Simulation summary

1. Al$_{4}$As$_{5}$Ga in Cm, no. 8: r2SCAN meta-GGA min. optical phonon freq. at Γ (imag. as negative) 80.48 cm^-1
2. Cs$_{3}$F$_{6}$Mo in I4/mmm, no. 139: r2SCAN+U DOS effective mass m$_{d}$* of the conduction band 0.31 m0, conduction band effective density of states N$_{c}$ at 300 K 4.4e+18 cm^-3, ΔE to next CB (same spin) 1.17 eV, energy separation to the opposite-spin conduction band minimum 0.11 eV, hole eff. mass 20 m0, hole density-of-states effective mass 12 m0
3. Pd$_{3}$Se$_{2}$ in R32, no. 155: r2SCAN+rVV10 ω$_{p}$,mid/ω$_{p}$,max (principal values) 0.98, solar-weighted absorptance of a planar surface 39 %, T$_{vis}$ (daylight, 10 nm thick film) 30 %, localized surface plasmon resonance quality factor −ε$_{1}$/ε$_{2}$ at 633 nm 0.31, optical reflectivity at a wavelength of 633 nm 57 %, difference in %R between polarizations (λ = 633 nm) 14 points
4. Ca20Ge9Si3O44 in P1: r2SCAN meta-GGA average partial charge on calcium by Bader partitioning 1.62 e, average partial charge on germanium by Bader partitioning 2.39 e, average partial charge on silicon by Bader partitioning 3.30 e, average partial charge on oxygen by Bader partitioning -1.45 e